Calculated properties

* FeInBr3 (#62): r²SCAN+U+rVV10 unit cell volume (20 atoms) 548.8 Å³
* Sc2O2S (scandium oxysulfide) (#164): LAK unit cell volume 69.60 Å³, number of atoms in the cell 5, volume per atom 13.92 Å³
* K2OsI5Br (I4mm): RPBE unit cell volume (18 atoms) 779.4 Å³
* Rh3WO8 (Immm): r2SCAN unit cell volume (Z = 2) 257.0 Å³
* InSbO3 (#33): SevenNet-l3i5 (machine-learned potential) unit cell volume 374.1 Å³, number of atoms in the cell 20, volume per atom 18.71 Å³
* YCuPdO4 (C2/c): PBE unit cell volume 326.2 Å³, number of atoms in the cell 28
* Y5Ga (#123): r2SCAN unit cell volume (6 atoms) 180.0 Å³
* Be2Zr (#191): r2SCAN unit cell volume (Z = 1) 40.95 Å³
* gamma-InSe (R3m): SevenNet-0+D3(BJ) (machine-learned potential) unit cell volume (hexagonal axes) 357.2 Å³, number of atoms in the cell 12
* ZnSe (zinc(II) selenide) (#194): LDA unit cell volume 72.10 Å³, number of formula units Z 2
* Mo3TiC4 (#65): optB86b-vdW unit cell volume 163.4 Å³, number of atoms in the cell 16
* ZrTi2Ni4As4 (#6): r2SCAN unit cell volume 165.0 Å³, number of atoms in the cell 11
* Co2NiAgAl4 (#65): PBEsol unit cell volume 200.3 Å³, number of formula units Z 2, volume per atom 12.52 Å³
* BeHg5Te6 (P3m1): r2SCAN unit cell volume (Z = 1) 401.4 Å³
* VMo2NbC4 (Cmmm): r2SCAN unit cell volume (Z = 2) 163.6 Å³
* Ta3In (#123): HSE12s unit cell volume 74.77 Å³, number of atoms in the cell 4
* Sr4Ti5P2O9 (#127): r2SCAN unit cell volume (40 atoms) 548.0 Å³, volume per atom 13.70 Å³
* HoFe10Si2 (Immm): PBE unit cell volume 326.6 Å³, number of formula units Z 2
* Rb2KNaCl4 (#74): r²SCAN+rVV10 unit cell volume 969.9 Å³, number of formula units Z 4, volume per atom 30.31 Å³
* delafossite copper indium oxide: PBE unit cell volume (hexagonal axes, 12 atoms) 169.5 Å³
* Cs2Li4PSb (#25): HSEsol+SOC unit cell volume 219.2 Å³, number of formula units Z 1, volume per atom 27.40 Å³
* YSc2N3 (Immm): r2SCAN unit cell volume 150.8 Å³, number of atoms in the cell 12, volume per atom 12.56 Å³
* ThTi2O6 (C2/m): HSE06 unit cell volume 230.2 Å³, number of formula units Z 2, volume per atom 12.79 Å³
* Ca4Lu2O7 (#63): r2SCAN unit cell volume (52 atoms) 706.2 Å³
* SrMgSb (I4/mmm): r2SCAN unit cell volume (12 atoms) 356.6 Å³
* wurtzite cadmium(II) oxide: AM05 unit cell volume 65.51 Å³, number of formula units Z 2
* TaNS (#59): r²SCAN+rVV10 unit cell volume 103.9 Å³, number of formula units Z 2
* Ti6PdAg (#200): PBEsol unit cell volume (8 atoms) 127.3 Å³, volume per atom 15.91 Å³
* Pb5STe2Se2 (#44): GFN1-xTB (tight binding) unit cell volume 543.1 Å³, number of formula units Z 2
* Bi2O3 (bismuth trioxide) (#167): LDA unit cell volume (hexagonal axes) 472.2 Å³, number of formula units Z 6, volume per atom 15.74 Å³
* MnMoF6 (R-3): PET-OMat-S (machine-learned potential) unit cell volume (hexagonal axes) 388.0 Å³, number of atoms in the cell 24, volume per atom 16.17 Å³
* Ba4Ti3O10 (Cmce): rigid-ion Morse (force field) (remark: doubtful) unit cell volume 942.2 Å³, number of atoms in the cell 68, volume per atom 13.86 Å³